Simulation summary

Within rigid-ion Morse (force field), tetragonal germanium dioxide (relaxed from the Pnnm structure) is found to have a total energy with respect to the rutile-type structure of 0.000 meV per atom.
rutile tin dioxide (relaxed from the Pnnm structure) was studied in WC, where its total energy with respect to the rutile-type structure equals 0.000 meV per atom.